wurtzite ZnSe (P63mc) | BLYP+D3 | volume of the conventional unit cell (Z = 2): 93.42 Å³ | volume per atom: 23.36 Å³
Ga5P2AsSb2 (Imm2) | vdW-DF | conventional cell volume: 533.7 Å³ | number of formula units Z: 2
Zn6S3SeTe2 (Pmm2, orthorhombic) | GGA-PBEsol | unit cell volume: 269.7 Å³ | number of atoms in the cell: 12 | volume per atom: 22.47 Å³
Te2S3 (P3_221, trigonal) | r2SCAN+rVV10 | volume of the conventional unit cell (Z = 3): 419.8 Å³
Cd6STeSe4 (C2/m, monoclinic) | r²SCAN | unit cell volume: 563.0 Å³ | number of atoms in the cell: 24
Hf6HgBiPb (P-6, hexagonal) | HSE | cell volume: 203.6 Å³ | number of formula units Z: 1
HfNbGaC (Pm, monoclinic) | PET-MAD-S 1.6 (machine-learned potential) | unit cell volume (8 atoms): 121.6 Å³
PdPtSe2 (Pmmm) | r2SCAN+rVV10 | volume of the unit cell: 85.80 Å³ | number of formula units Z: 1
UAuCu4 (F-43m, cubic) | MACE-MPA-0 (machine-learned potential) | unit-cell volume: 365.8 Å³ | number of atoms in the cell: 24 | volume per atom: 15.24 Å³
Ti2Mo2C3 (P-1, triclinic) | r²SCAN | cell volume V: 80.20 Å³ | number of formula units Z: 1 | volume per atom: 11.46 Å³
Ca3Ag2Ga9 (Immm, orthorhombic) | r²SCAN | volume of the unit cell: 538.7 Å³ | number of atoms in the cell: 28 | volume per atom: 19.24 Å³
Ca2MgSnN (P4/mmm, tetragonal) | r2SCAN+D3(BJ) | unit cell volume: 104.3 Å³ | number of formula units Z: 1
LiPuOTe (P4/nmm) | r²SCAN | cell volume: 163.5 Å³ | number of atoms in the cell: 8 | volume per atom: 20.44 Å³
Ba3SrHfO6 (R-3c, rhombohedral) | HSEsol | volume of the conventional unit cell (hexagonal axes, Z = 6): 1128 Å³
Ta5Nb (P-3m1, trigonal) | SevenNet-l3i5 (machine-learned potential) | cell volume V (Z = 1): 109.9 Å³
ordered Ge0.375Si0.625 (Amm2, orthorhombic) | GGA-PBEsol | conventional cell volume (16 atoms): 335.3 Å³ | volume per atom: 20.96 Å³
K2SnAs2 (Ibam, orthorhombic) | r2SCAN+rVV10 | cell volume (20 atoms): 662.8 Å³
dimagnesium plumbide (Fm-3m, cubic) | PET-MAD (a learned potential that was trained on r2SCAN), at its own relaxed structure and not DFT's | unit-cell volume: 320.0 Å³ | number of formula units Z: 4
Ba2HfOS3 (Immm, orthorhombic) | r2SCAN+D3(BJ) | conventional cell volume (14 atoms): 335.1 Å³
CsMn2As2 (I4/mmm, tetragonal) | r²SCAN | conventional cell volume (Z = 2): 265.7 Å³
EuNb3W3Sn5 (R-3m, rhombohedral) | PBE+U | unit cell volume (hexagonal axes): 1499 Å³ | number of atoms in the cell: 72 | volume per atom: 20.82 Å³
Ta4Ru3 (P6/mmm, hexagonal) | MACE-MPA-0 (machine-learned potential) | cell volume (Z = 1): 114.9 Å³ | volume per atom: 16.42 Å³
Hf2Mn (I4/mmm, tetragonal) | mBEEF | unit-cell volume (6 atoms): 103.7 Å³
zirconium(IV) oxide (P4_2/nmc, tetragonal) | TM | unit cell volume: 67.99 Å³ | number of atoms in the cell: 6
FrAcPo2 (R-3m, rhombohedral) | r2SCAN+rVV10 | unit cell volume (hexagonal axes): 590.5 Å³ | number of atoms in the cell: 12 | volume per atom: 49.21 Å³
LaRh4In4 (P4/nmm, tetragonal) | r²SCAN | cell volume: 351.7 Å³ | number of formula units Z: 2
In2AlO4 (R-3m, rhombohedral) | r²SCAN | unit cell volume (hexagonal axes): 506.5 Å³ | number of atoms in the cell: 42
carbon bisulfide (Cmce, orthorhombic) | r2SCAN+rVV10 | volume of the conventional unit cell: 302.0 Å³ | number of formula units Z: 4
MgY2Se4 (Fmm2, orthorhombic) | PET-MAD-S 1.6+D3(BJ) (machine-learned potential) (remark: doubtful: a label or description may not fit the structure that was computed) | unit cell volume (Z = 4): 722.9 Å³
BaTeF6 (P2_1, monoclinic) | r2SCAN+rVV10 | unit cell volume: 239.0 Å³ | number of atoms in the cell: 16
YbVO4 (I41/amd) | B3LYP | unit cell volume (Z = 4): 317.0 Å³
RhPtAl2 (P4/mmm, tetragonal) | GGA-PBEsol | unit-cell volume (4 atoms): 54.93 Å³ | volume per atom: 13.73 Å³